Computed values

ordered Hf0.5Zr0.5O2 (P21, monoclinic) was studied in GGA-PBEsol, where its unit cell volume (12 atoms) equals 137.5 Å³.